First-principles data

Within DFT-r2SCAN, PtBe5 in F-43m is found to have a mean net atomic charge of Pt from Bader analysis of -4.68 e and a mean net atomic charge of Be from Bader analysis of 1.52 e.
Within DFT-r2SCAN, Rb2PaPuO6 in P4/mmm is found to have a crystal binding energy relative to isolated atoms of 5.86 eV/atom, a density of 7.55 g/cm3 and a spin-orbit-corrected formation energy per atom of -3.102 eV/atom.